Computed values

Compound & Symmetry & Functional & Remark & Bulk over shear modulus & Longitudinal sound speed [km/s] & Transverse sound speed [km/s] & Mean sound speed [km/s] & Debye temperature [K] & Minimum lattice thermal conductivity [W/(m K)] \\
\hline
Ag$_{6}$MgCa & Pmm2 & r2SCAN & metallic, and in good metals electrons carry most of the heat & 3.06 & 3.60 & 1.72 & 1.93 & 216 & 0.55 \\
PbFe$_{2}$P$_{4}$O$_{14}$ & P$\bar{1}$ & r2SCAN+U & - & 1.77 & 5.71 & 3.24 & 3.60 & 464 & 1.3 \\